DFT results

crystal & symmetry & method & volume of the unit cell (hexagonal axes, Z = 3) [Å³] \\
\hline
LaNiCu2 & R3m & r2SCAN+rVV10 & 212.0 \\